Ta₃Se in P4₂/nbc, No. 133 by r²SCAN+rVV10 -> cell volume (Z = 8) 544.3 Å³
BaAg₂GeSe₄ in I4̄2m, No. 121 by SevenNet-l3i5 (machine-learned potential) -> volume of the conventional unit cell (16 atoms) 445.9 Å³
ZnSi₂Bi₂ in P1, No. 1 by r²SCAN+rVV10 -> conventional cell volume (Z = 16) 2030 Å³, volume per atom 25.38 Å³
Rb₂AsBr₅ in I4mm, No. 107 by SCAN+rVV10 -> volume of the conventional unit cell 563.9 Å³, number of formula units Z 2
MgZn₅O₆ in P3m1, No. 156 by PBEsol+U -> unit cell volume (Z = 1) 130.4 Å³, volume per atom 10.87 Å³
Sc6ZrIn in P4/mmm by DFT (r2SCAN) -> volume of the unit cell (8 atoms) 190.6 Å³
PdCu₂₄Al₇ in Imm2, No. 44 by DFT (r2SCAN) -> cell volume 773.8 Å³, number of atoms in the cell 64
In₂Ga₂N₃Sb in Amm2, No. 38 by DFT-PBEsol -> volume of the unit cell 275.4 Å³, number of formula units Z 2
3R-WS2 in R3m by PET-OMAD-S+D3(BJ) (machine-learned potential) -> unit cell volume (hexagonal axes, Z = 3) 148.2 Å³
PdO₂ in Pnnm, No. 58 by DFT (r2SCAN) -> cell volume V (Z = 2) 62.70 Å³
TiTa₂AgZnSn₂Ge in P4bm, No. 100 by DFT (r2SCAN) -> unit-cell volume (32 atoms) 602.9 Å³
Y₃CuGa₂ in Pnma, No. 62 by DFT (r2SCAN) -> unit-cell volume 559.9 Å³, number of atoms in the cell 24
Fe₄As₄Te₃Se in P1, No. 1 by PET-OMat-S (machine-learned potential) -> cell volume 211.8 Å³, number of atoms in the cell 12
ZnInAlSeTe₃ in P1, No. 1 by DFT-PBEsol -> conventional cell volume (Z = 1) 208.2 Å³, volume per atom 29.74 Å³
W in Pm3̄n, No. 223 by DFT-PBEsol -> unit cell volume (8 atoms) 127.4 Å³, volume per atom 15.93 Å³
RbNa₅S₆ in Amm2, No. 38 by AM05 -> unit cell volume (24 atoms) 604.0 Å³
Y₃CoRh in P2₁/m, No. 11 by DFT (r2SCAN) -> cell volume 232.1 Å³, number of formula units Z 2
YMn₆Sn₂Ge₄ in P6̄m2, No. 187 by DFT-PBE -> volume of the unit cell 204.5 Å³, number of atoms in the cell 13, volume per atom 15.73 Å³
MnTe in Fm-3m by DFT (r2SCAN) (remark: not the ground state) -> unit cell volume 203.1 Å³, number of formula units Z 4, volume per atom 25.39 Å³
Ca5LaCu16Al7 in I4mm by BEEF-vdW -> unit-cell volume (58 atoms) 997.0 Å³
Mg2NbPd3 in P4/mmm by N12 -> volume of the conventional unit cell 93.82 Å³, number of atoms in the cell 6
WTiS₂Se₂ in P3m1, No. 156 by GFN1-xTB (tight binding) (remark: doubtful: it relaxed to a cell whose proportions differ from the given one's by over 8%) -> volume of the unit cell 104.4 Å³, number of formula units Z 1
Pt₅Cd₄In₈ in Amm2, No. 38 by DFT (r2SCAN) -> cell volume V 771.1 Å³, number of atoms in the cell 34
Li₂WS₄ in I4̄2m, No. 121 by DFT (LDA) (remark: doubtful: it relaxed to a cell whose proportions differ from the given one's by over 8%) -> conventional cell volume (14 atoms) 304.5 Å³, volume per atom 21.75 Å³
CaC2-type SrC₂ by DFT-PBEsol -> conventional cell volume (Z = 2) 111.1 Å³
CuBeAl in Imma, No. 74 by DFT (r2SCAN) -> volume of the conventional unit cell 136.1 Å³, number of formula units Z 4
MoF₅ in C2/m, No. 12 by rVV10 -> cell volume V (Z = 8) 674.4 Å³
Mg₃Mn₃CoO₈ in C2/m, No. 12 by PBE+U -> conventional cell volume 314.7 Å³, number of formula units Z 2
Ag₄Cr₃CoO₈ in C2/m, No. 12 by PBE+U -> conventional cell volume (Z = 2) 390.4 Å³
In₂GaSb₂P in Imm2, No. 44 by WC -> unit cell volume 351.7 Å³, number of formula units Z 2, volume per atom 29.31 Å³
wurtzite AlSb in P6₃mc, No. 186 by DFT-PBE -> cell volume V 120.5 Å³, number of atoms in the cell 4
RhOF in Pmn21 by r²SCAN+U -> unit cell volume 66.78 Å³, number of atoms in the cell 6, volume per atom 11.13 Å³